| Formula | Space group | Method | Result |
|---|---|---|---|
| CuSrSeF | P4/nmm | r²SCAN | static permittivity 12.3 |
| Ag3RhCa2 | R-3m | r²SCAN | plasma frequency 4.47 eV; rms Fermi velocity 6.47 ×10⁵ m/s; resistivity times mean free path 16.6 ×10⁻¹⁶ Ω m²; lowest plasma frequency 4.39 eV; highest plasma frequency 4.51 eV; resistivity times mean free path along best axis 16.6 ×10⁻¹⁶ Ω m² |